| formula | space group | functional | result |
|---|---|---|---|
| SrGaGe | P-6m2 | r2SCAN | unit cell volume (Z = 1) 74.25 Å³; volume per atom 24.75 Å³ |
| AlO6Sb3 | #36 | r2SCAN | unit cell volume 631.6 Å³; number of formula units Z 4; volume per atom 15.79 Å³ |
| dilithium oxide | #224 | LDA+U | unit cell volume 67.51 Å³; number of atoms in the cell 6 |
| MgSe2Zn | #31 | SevenNet-0 (machine-learned potential) | cell volume V 211.4 Å³; number of formula units Z 2 |
| Ba3O9TiZr2 | #164 | SevenNet-l3i5 (machine-learned potential) | unit cell volume 218.8 Å³; number of atoms in the cell 15 |
| C5H8BrIN2OS | P-1 | rVV10 | unit cell volume 490.2 Å³; number of formula units Z 2 |
| LuV2 | #191 | PBEsol | volume of the conventional unit cell 51.43 Å³; number of atoms in the cell 3; volume per atom 17.14 Å³ |
| ordered NiGa0.5Al0.5 | #123 | MACE-MPA-0 (machine-learned potential) | unit cell volume (4 atoms) 48.81 Å³; volume per atom 12.20 Å³ |
| Ba2LaS3 | #164 | r2SCAN+SOC | cell volume 180.2 Å³; number of formula units Z 1 |
| MgZn7Se8 | I-42m | PBEsol | unit-cell volume (32 atoms) 731.4 Å³ |
| C4HfNbTa2 | #25 | PBEsol | unit cell volume 89.95 Å³; number of formula units Z 1 |
| LiMnBO3 | P-1 | r2SCAN+U | unit cell volume (Z = 2) 122.3 Å³; volume per atom 10.19 Å³ |
| Cl4ReTe2 | #82 | r2SCAN+rVV10 | cell volume V 1588 Å³; number of atoms in the cell 56 |
| PtCu6Al7 | P2/m | PBEsol | unit cell volume (Z = 1) 184.5 Å³; volume per atom 13.18 Å³ |
| Al8Cu2PtRu | #21 | PBE | unit cell volume 372.8 Å³; number of atoms in the cell 24 |
| Sc8Se3 | #166 | rev-vdW-DF2 | volume of the conventional unit cell (hexagonal axes) 750.1 Å³; number of formula units Z 3 |
| TaNb3Mo | Cm | r2SCAN | conventional cell volume 174.7 Å³; number of formula units Z 2; volume per atom 17.47 Å³ |
| MnN2Ni5Sn2 | #139 | r2SCAN | cell volume 236.4 Å³; number of atoms in the cell 20; volume per atom 11.82 Å³ |
| Al2Hg3Li2Mg2S9 | #8 | r2SCAN+rVV10 | conventional cell volume (36 atoms) 794.5 Å³ |
| Al5PdY | #123 | PET-OMAD-S (machine-learned potential) | unit-cell volume (7 atoms) 125.8 Å³ |
| FeMnOs2 | #63 | r2SCAN | volume of the conventional unit cell 209.1 Å³; number of formula units Z 4 |
| BCLa | #107 | r2SCAN | volume of the unit cell 114.1 Å³; number of formula units Z 2 |
| BiRbSn | #186 | PBE | cell volume V (Z = 2) 254.9 Å³ |
| CdCuO4Pb2 | #99 | r2SCAN+rVV10 | volume of the unit cell 125.5 Å³; number of formula units Z 1; volume per atom 15.69 Å³ |
| LuF3 | Pm-3m | rSCAN | conventional cell volume (4 atoms) 77.84 Å³; volume per atom 19.46 Å³ |
| Al2CoReTa2 | #12 | r2SCAN | cell volume 178.3 Å³; number of atoms in the cell 12 |
| lead indium tantalate | #123 | PBE | cell volume V (10 atoms) 142.3 Å³ |
| Fe2MnNi5 | #21 | MACE-MPA-0 (machine-learned potential) | conventional cell volume (16 atoms) 183.4 Å³ |
| Cu3Pt4 | #146 | r2SCAN | unit-cell volume (hexagonal axes) 291.4 Å³; number of atoms in the cell 21; volume per atom 13.88 Å³ |
| AgCl4Cu3 | #215 | r2SCAN+rVV10 | cell volume V (8 atoms) 163.9 Å³ |
| CuGaO4Sn2 | #12 | SevenNet-l3i5 (machine-learned potential) | unit cell volume (16 atoms) 241.1 Å³ |
| Pb2Sm2O7 | Fd-3m | r2SCAN | conventional cell volume (88 atoms) 1259 Å³ |